Simulation summary

## RhSnTe (P21/c)
HSE06 hybrid DFT results
length of lattice vector a: 6.676 angstrom
b: 6.606 angstrom
lattice parameter c: 6.766 angstrom
density: 8.747 g/cm^3
average nearest-neighbor distance: 2.617 angstrom
lattice angle β of the conventional cell: 117.3 °

## Ca2PtGe2 (C2/m), Pb substituting for Ge (4-fold site), 1 in 12
rMS-RPBEl results
DOS near E_F (about ±0.4 eV): 0.412 states/eV per atom

## Ca2Ir2Ga3Sn (Cm)
r2SCAN meta-GGA results
hyperbolic bandwidth: 0.00 eV
absorptive part ε_2 of the interband dielectric function averaged from 800 to 2500 nm: 25

## NiAl3 (Pnma), interchange of one Al atom and one Ni atom, charge: 0
r2SCAN meta-GGA results
formation energy of a pair of neighbouring anti-site defects: 2.29 eV

## WRu2Zn (Fm-3m)
r2SCAN+DMFT at 600 K with a fixed double counting, paramagnetic results
band gap of the paramagnetic state from DMFT: 0.0 eV
mass renormalisation factor within DMFT: 1.05
long-lived local magnetic moment (DMFT): 0.00 μ_B

## LiNbPt6 (P4/mmm)
r2SCAN meta-GGA results
λ at the reflectance dip: 660 nm
reflectivity at the dip wavelength: 59 %

## Ba2ZnO3 (C2/c), holes
r2SCAN with spin–orbit coupling results
remark: The holes are so heavy that they may hop rather than move in bands, which the calculation assumes
thermoelectric power at 900 K and a carrier density of 1e+18 cm⁻³: 875 μV/K
thermoelectric power at 900 K and a carrier density of 1e+19 cm⁻³: 676 μV/K
thermoelectric power at 900 K and a carrier density of 1e+20 cm⁻³: 478 μV/K
thermoelectric power at 900 K and a carrier density of 1e+21 cm⁻³: 280 μV/K

## K3CeAs2S8 (P2_1/c), at the lattice parameters of K3CeP2S8
DFT (PBEsol) results
magnetic moment: 0.1 Bohr magnetons per atom

## Ca2CoVO6 (P2_1/m)
r2SCAN+U shifted to the HSE06 gap results
n(0): 2.52
high-frequency dielectric constant: 6.36
refractive index at 589 nm: 2.78
long-wavelength birefringence: 0.129
double refraction for 589 nm light: 0.212
absorption threshold for vertical transitions at α = 1 μm⁻¹: 2.76 eV

## SnGe2Se3 (P3m1)
r2SCAN+rVV10 results
G: 24.0 GPa
Young's modulus of elasticity: 59.5 GPa
Poisson ratio (ν): 0.24
density: 5.71 g/cm^3
bulk modulus under hydrostatic loading: 33.3 GPa
universal anisotropic index: 4.1

## Hf0.54Ti0.22Ta0.13Zr0.11Ox glass
r2SCAN+rVV10 results
remark: a learned potential made the glass
harmonic vibrational heat capacity per unit mass at 500 K: 0.390 J/(g K)
harmonic vibrational heat capacity per unit mass at 600 K: 0.404 J/(g K)

## Pd2N2F3 (C2/m)
r2SCAN+rVV10 results
elastic modulus c46: -0.9 GPa